Computed values

We ran r2SCAN meta-GGA on neutral antisite Au on the Ga sublattice (site 1 of 2) in Sc4AuGa3 in P4/mmm (32 atoms/cell) and found that its average outward movement of the atoms coordinating the defect site is 0.016 Å and its maximum displacement of a host atom from its unrelaxed position is 0.098 Å.

When a neutral W-on-Mo antisite in Ta6WMo in I4/mmm (32-atom cell) is calculated with r2SCAN meta-GGA, the average outward movement of the atoms coordinating the defect site is 0.005 Å and the maximum displacement of a host atom from its unrelaxed position is 0.014 Å.

When a neutral N vacancy (site 7 of 7) in Zr3Nb4N7 in Cm (42-atom cell) is calculated with r2SCAN meta-GGA, the average outward movement of the atoms coordinating the defect site is 0.005 Å and the maximum displacement of a host atom from its unrelaxed position is 0.274 Å.

When neutral antisite Zr on the Hf sublattice in HfZrO in P3m1 (27 atoms/cell) is calculated with r2SCAN meta-GGA, the average outward movement of the atoms coordinating the defect site is 0.048 Å and the maximum displacement of a host atom from its unrelaxed position is 0.050 Å.

When a neutral Zn vacancy (site 2 of 3) in 6H-ZnS in P63mc (36-atom cell) is calculated with r2SCAN meta-GGA, the average outward movement of the atoms coordinating the defect site is -0.039 Å and the maximum displacement of a host atom from its unrelaxed position is 0.079 Å.

When a neutral Ga vacancy (site 2 of 3) in Ga5Al3Sb8 in Amm2 (32 atoms/cell) is calculated with r2SCAN meta-GGA, the average outward movement of the atoms coordinating the defect site is -0.245 Å and the maximum displacement of a host atom from its unrelaxed position is 0.255 Å.

When a neutral Fe vacancy in FeNi2GeO6 in R3 (40-atom cell) is calculated with r2SCAN meta-GGA, the average outward movement of the atoms coordinating the defect site is 0.107 Å and the maximum displacement of a host atom from its unrelaxed position is 0.150 Å.

When a neutral Nb vacancy (site 2 of 5) in TaNb14Mo in P4/mmm (32 atoms/cell) is calculated with r2SCAN meta-GGA, the average outward movement of the atoms coordinating the defect site is -0.120 Å and the maximum displacement of a host atom from its unrelaxed position is 0.120 Å.